Calculated properties

tetragonal Al3 Cu1 P2 Se2 in P-4m2 / r2SCAN / conduction-band effective mass 0.46 m_e
triclinic Al2 Mg1 O16 Si6 in P1 / r2SCAN / conduction-band effective mass 0.54 m_e
tetragonal Ca4 S1 Sb2 in I4/mmm / r²SCAN+rVV10 / conduction-band effective mass 0.36 m_e
monoclinic La2 Mo1 O6 in P2_1/c / r2SCAN / conduction-band effective mass 2.50 m_e